Calculated properties

1. Sc8C2N2Se3S in C2/m: PBEsol volume of the conventional unit cell 482.7 Å³, number of atoms in the cell 32, volume per atom 15.08 Å³
2. AgYS2 in R3m: r2SCAN cell volume V (hexagonal axes, 12 atoms) 284.5 Å³
3. Fe2AlSi in Fm-3m: PET-OMat-S (machine-learned potential) cell volume V (Z = 4) 176.0 Å³
4. SnIn5Mg2Ni4 in P-42m: PET-OMat-S (machine-learned potential) volume of the unit cell 238.2 Å³, number of atoms in the cell 12
5. La2Lu2Te2SeS in P2/m: HSE06 unit cell volume (8 atoms) 218.7 Å³
6. ReLaB4 in Pbam: r2SCAN+rVV10 volume of the unit cell 270.5 Å³, number of formula units Z 4
7. RhMg2 in C2/m: r2SCAN+rVV10 cell volume (6 atoms) 100.4 Å³
8. LiCa2Ge in F-43m: PBEsol cell volume V 371.1 Å³, number of formula units Z 4
9. SnPt3 in Fm-3m: r2SCAN volume of the unit cell 265.2 Å³, number of atoms in the cell 16, volume per atom 16.58 Å³
10. ReSTe in F-43m: vdW-DF3-opt1 unit-cell volume 1024 Å³, number of atoms in the cell 48
11. B3 zinc oxide: r2SCAN conventional cell volume 95.01 Å³, number of formula units Z 4
12. NiCoFe4Mn2 in P4mm: PBEsol volume of the conventional unit cell (8 atoms) 87.74 Å³
13. AlAu3Sr2 in Fmmm: r2SCAN cell volume V 1234 Å³, number of formula units Z 8
14. Al16PtBa7O32 in P1: r2SCAN0 cell volume V (Z = 1) 813.1 Å³
15. InPd3Hf2 in P-3m1: SevenNet-0 (machine-learned potential) cell volume (Z = 2) 220.7 Å³
16. ZnTm2BaO5 in Pnma: PBE0 volume of the unit cell (36 atoms) 478.8 Å³
17. GaZr4B in P4/mcc: LDA unit cell volume (Z = 2) 207.9 Å³, volume per atom 17.33 Å³
18. Cd2Mg2Se3Te in Cm: PBE unit cell volume (16 atoms) 479.0 Å³, volume per atom 29.94 Å³
19. TaAl in R-3m: WC unit cell volume (hexagonal axes, Z = 3) 101.7 Å³, volume per atom 16.96 Å³
20. OsCeSi2 in Immm: PBE unit cell volume 592.3 Å³, number of atoms in the cell 32, volume per atom 18.51 Å³
21. ZnBa3O4 in Pnma: r2SCAN+rVV10 volume of the conventional unit cell (Z = 4) 558.7 Å³, volume per atom 17.46 Å³
22. Ir3Si5 in P21/c: HSE06 unit cell volume 933.8 Å³, number of formula units Z 8
23. GaTlSSe in P3m1: PBE+D3(BJ) unit cell volume 208.3 Å³, number of atoms in the cell 8
24. rhombohedral molybdenum disulphide: PBE+D3(BJ) cell volume (hexagonal axes) 154.9 Å³, number of formula units Z 3
25. Al2OsLa in Cmcm: r2SCAN conventional cell volume (Z = 4) 332.3 Å³
26. Y2Ir3Pd2B4 in Fmmm: r2SCAN volume of the unit cell 612.5 Å³, number of atoms in the cell 44
27. InBiF4 in C2/c: PET-MAD-S 1.6 (machine-learned potential) unit cell volume 470.6 Å³, number of formula units Z 4
28. SiSTe in P2_1/c: r2SCAN+rVV10 volume of the conventional unit cell 349.5 Å³, number of atoms in the cell 12, volume per atom 29.13 Å³
29. Sc3As2S in Immm: r2SCAN+rVV10 cell volume V (Z = 2) 232.9 Å³
30. SrH4O2BrCl in Cm: HSE06 (remark: doubtful: it relaxed to a cell whose proportions differ from the given one's by over 8%) unit cell volume (18 atoms) 354.9 Å³
31. SnZn4Sb in P4/mmm: LDA volume of the unit cell (6 atoms) 120.8 Å³, volume per atom 20.13 Å³
32. Cs2Zr9Ru12Al5Sb2 in P-4m2: PBEsol unit cell volume 579.9 Å³, number of atoms in the cell 30, volume per atom 19.33 Å³